{"compound": "Ge5SSe2Te2", "space_group": "Cm", "method": "MACE-MPA-0 (machine-learned potential)", "unit cell volume [Å³]": 505.8, "number of formula units Z": 2}
{"compound": "KMoAsCl2", "space_group": "P-6m2", "method": "DFT (PBE)", "volume of the conventional unit cell (5 atoms) [Å³]": 137.9}
{"compound": "VSi2N4", "space_group": "P63/mmc", "method": "r2SCAN+rVV10", "unit cell volume [Å³]": 138.5, "number of formula units Z": 2, "volume per atom [Å³]": 9.890}
{"compound": "MgAgHg2Te4", "space_group": "Ama2", "method": "DFT (PBEsol)", "volume of the conventional unit cell (Z = 4) [Å³]": 1054, "volume per atom [Å³]": 32.95}
{"compound": "cubic vacancy-ordered double perovskite Rb2SnI6", "method": "DFT (r2SCAN)", "conventional cell volume [Å³]": 1604, "number of formula units Z": 4}
{"compound": "C5H13O3P", "space_group": "P21/c", "method": "rVV10", "unit cell volume (Z = 4) [Å³]": 777.3}
{"compound": "Mn2NiPdAl4", "space_group": "Pmmm", "method": "MACE-MPA-0 (machine-learned potential)", "volume of the conventional unit cell [Å³]": 210.4, "number of formula units Z": 2}
{"compound": "CaPt2SiGe", "space_group": "I4mm", "method": "vdW-DF-cx", "volume of the conventional unit cell [Å³]": 181.2, "number of atoms in the cell": 10}
{"compound": "wurtzite Si0.5Ge0.5", "method": "DFT (PBEsol)", "unit-cell volume (4 atoms) [Å³]": 84.91}
{"compound": "MnSiO3 clinopyroxene", "method": "vdW-DF-cx", "unit cell volume [Å³]": 461.2, "number of atoms in the cell": 40}
{"compound": "La2YIn9", "space_group": "P4/mmm", "method": "DFT (r2SCAN)", "cell volume V (12 atoms) [Å³]": 315.0, "volume per atom [Å³]": 26.25}
{"compound": "ZnV2O2F8", "space_group": "P-1", "method": "r2SCAN+rVV10", "unit cell volume (Z = 1) [Å³]": 173.8, "volume per atom [Å³]": 13.37}
{"compound": "Ir2Cu2Pd", "space_group": "R-3m", "method": "r2SCAN+rVV10", "unit-cell volume (hexagonal axes) [Å³]": 199.4, "number of formula units Z": 3}
{"compound": "TaNb2W2Ti", "space_group": "Cmmm", "method": "GAM", "cell volume V [Å³]": 206.5, "number of formula units Z": 2}
{"compound": "Zr2CBi", "space_group": "R-3m", "method": "DFT (r2SCAN)", "unit cell volume (hexagonal axes, Z = 3) [Å³]": 228.5, "volume per atom [Å³]": 19.04}
{"compound": "W2CoAl5", "space_group": "P4/mmm", "method": "MACE-MPA-0 (machine-learned potential)", "cell volume [Å³]": 113.8, "number of atoms in the cell": 8}